Simulation summary

formula; symmetry; method; theoretical electronic band gap [eV]
Li₂V₇S₈; P3̄m1, #164; DFT-HSE06; 2.62
SnTaO3; C2; DFT-HSE06; 0.06